O6 Sn1 Ti2 in P2<sub>1</sub>/c by DFT-r2SCAN -> net moment 0.00 μB/formula unit